{"compound": "TlF₃·H₂O", "space_group": "C2/m", "method": "r2SCAN+rVV10", "net magnetic moment [μB per formula unit]": 0.00}
{"compound": "AgK₂", "space_group": "P6/mmm", "method": "r²SCAN", "net magnetic moment [μB per formula unit]": 0.00}
{"compound": "Ca₃B₂N₄", "space_group": "Cmce", "method": "r²SCAN", "net magnetic moment [μB per formula unit]": 0.00}
{"compound": "CdTl₂GeS₄", "space_group": "I4̄2m", "method": "HSE06", "net magnetic moment [μB per formula unit]": 0.00}
{"compound": "MnLi₂O₃", "space_group": "C2/m", "method": "GGA-PBEsol", "remark": "not the ground state", "net magnetic moment [μB per formula unit]": 3.0}
{"compound": "ZrSr₆O₈", "space_group": "Fm3̄m", "method": "r²SCAN", "net magnetic moment [μB per formula unit]": 0.00}
{"compound": "TiCo4P", "space_group": "R3m", "method": "GGA-PBE", "net magnetic moment [μB per formula unit]": 2.90}
{"compound": "FeMnCr₂", "space_group": "P4/mmm", "method": "GGA-PBE", "remark": "doubtful; another spin order may be lower", "net magnetic moment [μB per formula unit]": 2.56}
{"compound": "Hf2OSe3", "space_group": "P-3m1", "method": "r2SCAN+rVV10", "net magnetic moment [μB per formula unit]": 0.00}
{"compound": "AuTaSe", "space_group": "C2/m", "method": "r2SCAN+rVV10", "net magnetic moment [μB per formula unit]": 0.00}
{"compound": "Na2Mg(SO4)2·4H2O", "space_group": "P21/c", "method": "r2SCAN+rVV10", "net magnetic moment [μB per formula unit]": 0.00}
{"compound": "Mg2NiIr5B2", "space_group": "P4/mbm", "method": "r²SCAN", "net magnetic moment [μB per formula unit]": 0.00}
{"compound": "NiK₂As₂", "space_group": "Cmcm", "method": "GGA-PBE", "net magnetic moment [μB per formula unit]": 0.00}
{"compound": "GaTi₁₆Si₃₁", "space_group": "C2", "method": "r²SCAN", "net magnetic moment [μB per formula unit]": 0.00}
{"compound": "triclinic Mo₂Ag₂O₇", "method": "r2SCAN+U", "net magnetic moment [μB per formula unit]": 0.00}
{"compound": "Ni₂FeB", "space_group": "Pnma", "method": "LDA", "net magnetic moment [μB per formula unit]": 2.64}
{"compound": "Mg3N2", "space_group": "C2/m", "method": "r²SCAN", "net magnetic moment [μB per formula unit]": 0.00}
{"compound": "TbSeO₃Br", "space_group": "Pnma", "method": "r2SCAN+rVV10", "remark": "4f moments left out", "net magnetic moment [μB per formula unit]": 0.00}
{"compound": "Ba3InRu2O9", "space_group": "P63/mmc", "method": "r²SCAN", "net magnetic moment [μB per formula unit]": 0.00}
{"compound": "VScNO", "space_group": "P4/mmm", "method": "mTASK", "net magnetic moment [μB per formula unit]": 0.00}
{"compound": "Ga₅AlMn₂", "space_group": "C222", "method": "BLYP", "remark": "another spin order may be lower", "net magnetic moment [μB per formula unit]": 5.09}
{"compound": "Ca2FeNbO6", "space_group": "Pmm2", "method": "r²SCAN", "remark": "another spin order may be lower", "net magnetic moment [μB per formula unit]": 4.72}
{"compound": "Ni₂SrB₂N", "space_group": "I4/mmm", "method": "r²SCAN", "net magnetic moment [μB per formula unit]": 0.00}
{"compound": "RhNi₉Fe₂", "space_group": "P4/mmm", "method": "r²SCAN", "net magnetic moment [μB per formula unit]": 14.10}
{"compound": "MnCo2", "space_group": "Fd-3m", "method": "GGA-PBEsol", "net magnetic moment [μB per formula unit]": 6.65}
{"compound": "CdIn2HfN4", "space_group": "I-42m", "method": "r²SCAN", "net magnetic moment [μB per formula unit]": 0.00}
{"compound": "ZrSc₂O", "space_group": "P6₃/mmc", "method": "r²SCAN", "net magnetic moment [μB per formula unit]": 0.00}
{"compound": "LiBC", "space_group": "P6̄m2", "method": "r²SCAN", "net magnetic moment [μB per formula unit]": 0.00}
{"compound": "Pa₃Sb₄", "space_group": "I4̄3d", "method": "r²SCAN", "remark": "the magnetic order is undecided", "net magnetic moment [μB per formula unit]": 2.99}
{"compound": "GaCoV₂", "space_group": "P4/mmm", "method": "r²SCAN", "net magnetic moment [μB per formula unit]": 0.00}
{"compound": "NbB3", "space_group": "C2/c", "method": "r2SCAN+rVV10", "net magnetic moment [μB per formula unit]": 0.00}
{"compound": "MgSiN2", "space_group": "R-3m", "method": "r²SCAN", "net magnetic moment [μB per formula unit]": 0.00}